According to r2SCAN with HSE06 band edges, a N-on-Zn antisite in Zn2VN3 (Cmc2_1) has a number of unpaired electrons in the +3 charge state of 0.00, a number of unpaired electrons in the +1 charge state of 0.00, a number of unpaired electrons in the 0 charge state of 1 and a number of unpaired electrons in the -1 charge state of 0.00.
At the r2SCAN+rVV10 level, PN4H8At (P4/nbm) shows a splitting of the top two valence bands of 0.00 eV.
At the DFT-HSE06 level, Ni on Ba's site in rhombohedral BaTiO3 (R3m) shows a (+/2+) CTL above the VBM of 0.24 eV, a (+/2+) CTL below the CBM of 3.97 eV, a (0/+) CTL above the VBM of 1.50 eV, a (0/+) CTL below the CBM of 2.70 eV, a (-/0) CTL above the VBM of 3.23 eV and a (-/0) CTL below the CBM of 0.97 eV.
At the DFT-r2SCAN level, Sr2PdGa3Sn4 (P-4m2) shows a number of electrons in occupied 4d states per Pd atom of 9.5, a centroid of the occupied Pd 4d PDOS (EF = 0) of -2.93 eV, a number of electrons in occupied 4s states per Ga atom of 1.2, a centroid of the occupied Ga 4s PDOS (EF = 0) of -6.64 eV, a number of electrons in occupied 4p states per Ga atom of 2.3 and a centroid of the occupied Ga 4p PDOS (EF = 0) of -3.71 eV.
At the DFT-HSE06 level, Cu2FeI4 (I-42m) shows a largest absolute integrated magnetization in any Fe atomic sphere of 3.58 μ_B.
At the DFT-r2SCAN level, Al2SSe2 (Imm2) (remark: without LO-TO splitting) shows a highest phonon wavenumber at q = 0 (without LO–TO splitting) of 491 1/cm.
At the r2SCAN with HSE06 band edges level, a F-for-O substitution in BiSnSbO6 (P312) shows a number of unpaired electrons in the +1 charge state of 0.00, a number of unpaired electrons in the 0 charge state of 1 and a number of unpaired electrons in the -1 charge state of 0.00.
At the r2SCAN + spin-orbit coupling level, valence-band holes in AgCdGaTe3 (Cm) (remark: The undoped crystal's own electrons and holes change the coefficient by 10 μV/K or more up to 10¹⁹ per cm³ at 600 K and up to 10¹⁹ at 900 K, and the second set's often at heavier doping and lower temperature too. Those values, of which some even have their sign reversed, hang on the gap, and on giving electrons and holes the same relaxation time. r2SCAN usually makes a gap too narrow. HSE06 gives these bands a gap of 0.61 eV) shows a thermoelectric power (TEP) at 300 K with doping of 1e+18 per cubic centimetre of 395 μV/K, a thermoelectric power (TEP) at 300 K with doping of 1e+19 per cubic centimetre of 224 μV/K, a thermoelectric power (TEP) at 300 K with doping of 1e+20 per cubic centimetre of 107 μV/K and a thermoelectric power (TEP) at 300 K with doping of 1e+21 per cubic centimetre of 24 μV/K.
At the r2SCAN+rVV10 level, stannite Cu2CdSiTe4 (I-42m) shows a vibrational Helmholtz energy A_vib at 50 K of 25 meV atom⁻¹, a vibrational Helmholtz energy A_vib at 100 K of 19 meV atom⁻¹, a vibrational Helmholtz energy A_vib at 200 K of -7 meV atom⁻¹, a vibrational Helmholtz energy A_vib at 298 K of -43 meV atom⁻¹, a vibrational Helmholtz energy A_vib at 600 K of -199 meV atom⁻¹ and a vibrational Helmholtz energy A_vib at 1000 K of -464 meV atom⁻¹.
At the DFT-r2SCAN level, La3Rh4Ga4 (C2/m) shows a CIE 1976 lightness of 80, a redness (a*) of -1, a CIELAB b* of 2 and a chroma C* of 2.
At the r2SCAN+rVV10 level, C18H16N2O2 (P-1) shows a number of electrons in occupied 2p states per C atom of 2.8, a band center ε_2p − E_VBM of occupied C states of -5.18 eV, a number of electrons in occupied 1s states per H atom of 0.7, a band center ε_1s − E_VBM of occupied H states of -6.33 eV, a number of electrons in occupied 2p states per O atom of 4.7 and a band center ε_2p − E_VBM of occupied O states of -4.69 eV.
At the r2SCAN+U level, Cs2V4O9 (P4_2/m) (calculated at 600 K) shows a cutoff frequency for 50% of the phonon heat transport of 89 1/cm and a cutoff frequency for 90% of the phonon heat transport of 558 1/cm.
At the r2SCAN+rVV10 level, SrMg2N2(0001)/CdAs2(100) shows an interfacial work of separation of 0.76 J m⁻², a shortest distance across the interface of 2.19 Å and an interface dipole (ID) of -1.38 eV.
According to r2SCAN+rVV10, K5V2S6 (C2/c) has an EFG tensor eigenvalue Vzz for V of 6.04 ×10²¹ V/m², a (Vxx − Vyy)/Vzz at the V site of 0.75, a size of the V NMR quadrupolar coupling CQ of 7.59 MHz and a frequency of the uppermost V NQR line of 1.53 MHz.
According to DFT-r2SCAN, La4Ag2N (P21/m) has a number of electrons in occupied 2p states per N atom of 3.7 and a centroid of the occupied N 2p PDOS (EF = 0) of -3.39 eV.
At the r2SCAN+rVV10 level, Hf3S2Te4 (P3m1) shows a calculated band-gap energy of 0.00 eV.